Simulation summary

r²SCAN+rVV10 predicts that In3Te4 in P-43m has an energy above hull of 90 meV/atom, a cohesive energy of 2.90 eV/atom, a states at Fermi level of 0.50 per eV per atom, an unenhanced Sommerfeld coefficient of 8.26 mJ/(mol K²), a density of 5.51 g/cm³ and a formation energy with spin-orbit coupling of -0.333 eV/atom.
r²SCAN predicts that Ca3Ag2Sn in P-3m1 has an energy above hull of 38 meV/atom, a cohesive energy of 3.03 eV/atom, a states at Fermi level of 0.30 per eV per atom, an unenhanced Sommerfeld coefficient of 4.20 mJ/(mol K²), a density of 4.84 g/cm³ and a formation energy with spin-orbit coupling of -0.485 eV/atom.
r²SCAN predicts that LaMg$_{2}$Pd$_{4}$Al intermetallic in R$\bar{3}$m has an energy above hull of 61 meV/atom, a cohesive energy of 4.17 eV/atom, a states at Fermi level of 0.47 per eV per atom, an unenhanced Sommerfeld coefficient of 8.88 mJ/(mol K²) and a density of 7.20 g/cm³.
r²SCAN gives MnRh2Ga4 in P4/mmm an energy above hull of 25 meV/atom, a cohesive energy of 4.15 eV/atom, a states at Fermi level of 0.36 per eV per atom, an unenhanced Sommerfeld coefficient of 6.02 mJ/(mol K²) and a density of 8.57 g/cm³.
r²SCAN+rVV10 gives rock-salt cerium monotelluride (CeTe) an energy above hull of 0.0 meV/atom, a cohesive energy of 5.11 eV/atom, a states at Fermi level of 1.01 per eV per atom, an unenhanced Sommerfeld coefficient of 4.76 mJ/(mol K²), a density of 6.76 g/cm³ and a formation energy with spin-orbit coupling of -1.635 eV/atom. In the lab, it shows a formation enthalpy of -72 kcal/mol (298 K).
r²SCAN gives TiMnIr2 in P4/mmm an energy above hull of 0.0 meV/atom, a cohesive energy of 6.32 eV/atom, a states at Fermi level of 0.31 per eV per atom, an unenhanced Sommerfeld coefficient of 2.88 mJ/(mol K²), a density of 14.14 g/cm³ and a formation energy with spin-orbit coupling of -0.771 eV/atom.
r²SCAN predicts that Ag$_{3}$SiS$_{4}$ in I$\bar{4}$2m has an energy above hull of 30 meV/atom, a cohesive energy of 3.50 eV/atom, a states at Fermi level of 0.91 per eV per atom, an unenhanced Sommerfeld coefficient of 17.12 mJ/(mol K²) and a density of 4.59 g/cm³.
r²SCAN gives ScCo$_{2}$Ni$_{4}$ intermetallic in I4/mmm an energy above hull of 76 meV/atom, a cohesive energy of 4.75 eV/atom, a states at Fermi level of 1.11 per eV per atom, an unenhanced Sommerfeld coefficient of 18.41 mJ/(mol K²) and a density of 7.82 g/cm³.
r²SCAN gives hafnium iridium germanide (HfIrGe) in Pnma an energy above hull of 0.0 meV/atom, a cohesive energy of 6.68 eV/atom, a states at Fermi level of 0.58 per eV per atom, an unenhanced Sommerfeld coefficient of 4.11 mJ/(mol K²), a density of 14.93 g/cm³ and a formation energy with spin-orbit coupling of -0.892 eV/atom.
r²SCAN predicts that BaZn$_{2}$InSn intermetallic in P4/nmm has an energy above hull of 5 meV/atom, a cohesive energy of 2.59 eV/atom, a states at Fermi level of 0.34 per eV per atom, an unenhanced Sommerfeld coefficient of 4.00 mJ/(mol K²), a density of 6.56 g/cm³ and a formation energy with spin-orbit coupling of -0.461 eV/atom.
r²SCAN predicts that V$_{5}$Ge$_{3}$C in P6$_{3}$/mcm has an energy above hull of 21 meV/atom, a cohesive energy of 5.20 eV/atom, a states at Fermi level of 0.60 per eV per atom, an unenhanced Sommerfeld coefficient of 12.69 mJ/(mol K²) and a density of 7.04 g/cm³.
r²SCAN predicts that Hf$_{2}$ZrZn$_{6}$ intermetallic in P6/mmm has an energy above hull of 14 meV/atom, a cohesive energy of 3.33 eV/atom, a states at Fermi level of 0.61 per eV per atom, an unenhanced Sommerfeld coefficient of 12.96 mJ/(mol K²), a density of 9.30 g/cm³ and a formation energy with spin-orbit coupling of -0.302 eV/atom.
r²SCAN gives Ta$_{2}$ZnAl intermetallic in Amm2 an energy above hull of 113 meV/atom, a cohesive energy of 5.41 eV/atom, a states at Fermi level of 0.45 per eV per atom, an unenhanced Sommerfeld coefficient of 4.28 mJ/(mol K²), a density of 11.63 g/cm³ and a formation energy with spin-orbit coupling of -0.172 eV/atom.
r²SCAN gives MgPt9In2 in P4/mmm an energy above hull of 2 meV/atom, a cohesive energy of 5.30 eV/atom, a states at Fermi level of 0.77 per eV per atom, an unenhanced Sommerfeld coefficient of 21.7 mJ/(mol K²), a density of 17.56 g/cm³ and a formation energy with spin-orbit coupling of -0.464 eV/atom.
r²SCAN predicts that V$_{5}$Mo$_{4}$ intermetallic in I4/mmm has an energy above hull of 15 meV/atom, a cohesive energy of 5.21 eV/atom, a states at Fermi level of 0.89 per eV per atom, an unenhanced Sommerfeld coefficient of 18.81 mJ/(mol K²) and a density of 8.30 g/cm³.
r²SCAN predicts that Ba$_{3}$Cu intermetallic in P4/mmm has an energy above hull of 69 meV/atom, a cohesive energy of 2.45 eV/atom, a states at Fermi level of 0.71 per eV per atom, an unenhanced Sommerfeld coefficient of 6.72 mJ/(mol K²) and a density of 4.26 g/cm³.
r²SCAN gives BaCu$_{3}$Zn intermetallic in P2$_{1}$/m an energy above hull of 45 meV/atom, a cohesive energy of 3.10 eV/atom, a states at Fermi level of 0.49 per eV per atom, an unenhanced Sommerfeld coefficient of 5.70 mJ/(mol K²) and a density of 6.08 g/cm³.
r²SCAN gives Ag5Ga in C2/m an energy above hull of 15 meV/atom, a cohesive energy of 2.86 eV/atom, a states at Fermi level of 0.28 per eV per atom, an unenhanced Sommerfeld coefficient of 4.02 mJ/(mol K²) and a density of 9.88 g/cm³.
r²SCAN gives MoCo$_{3}$Ni$_{12}$ intermetallic in P4/mmm an energy above hull of 49 meV/atom, a cohesive energy of 4.70 eV/atom, a states at Fermi level of 1.13 per eV per atom, an unenhanced Sommerfeld coefficient of 42.6 mJ/(mol K²) and a density of 9.30 g/cm³.
r²SCAN+U gives barium iron scandium oxide (Ba$_{3}$Fe$_{2}$ScO$_{9}$) in P$\bar{3}$m1 an energy above hull of 37 meV/atom, a states at Fermi level of 0.25 per eV per atom, an unenhanced Sommerfeld coefficient of 8.8 mJ/(mol K²) and a density of 6.14 g/cm³.
r²SCAN predicts that ZrSi2 in Fddd has an energy above hull of 131 meV/atom, a cohesive energy of 5.53 eV/atom, a states at Fermi level of 0.32 per eV per atom, an unenhanced Sommerfeld coefficient of 2.25 mJ/(mol K²) and a density of 4.92 g/cm³. As measured, ZrSi2 (orthorhombic, Cmcm) has a density of 4.88 g/cm³ (theoretical density).
r²SCAN gives Y$_{2}$Fe$_{15}$Al$_{2}$ intermetallic in R$\bar{3}$m an energy above hull of 60 meV/atom, a cohesive energy of 4.54 eV/atom, a states at Fermi level of 0.61 per eV per atom, an unenhanced Sommerfeld coefficient of 27.2 mJ/(mol K²) and a density of 6.67 g/cm³.
r²SCAN gives Tm3Cu4Ge4 in Immm an energy above hull of 0.0 meV/atom, a states at Fermi level of 0.19 per eV per atom, an unenhanced Sommerfeld coefficient of 4.8 mJ/(mol K²) and a density of 9.41 g/cm³.
r²SCAN+rVV10 gives calcium aluminum antimonide (Ca$_{6}$AlSb$_{2}$) in P$\bar{6}$2m an energy above hull of 30 meV/atom, a cohesive energy of 3.27 eV/atom, a states at Fermi level of 0.34 per eV per atom, an unenhanced Sommerfeld coefficient of 7.11 mJ/(mol K²), a density of 3.02 g/cm³ and a formation energy with spin-orbit coupling of -0.754 eV/atom.